Calculated properties

fluorite-type cobalt disilicide, dilute limit of Zr doping | r²SCAN (remark: it replaces Si; with a chemical potential of -0.25 eV for the replaced atom) | enthalpy of solution from the pure element: 0.60 eV